First-principles data

GaAgP2S6 (space group C2) by r²SCAN and r²SCAN+rVV10 -> highest longitudinal-optic (LO) polar mode frequency 582 cm⁻¹
CdYCsSe3 (space group Cmcm) by r²SCAN and r²SCAN+rVV10 -> highest longitudinal-optic (LO) polar mode frequency 226 cm⁻¹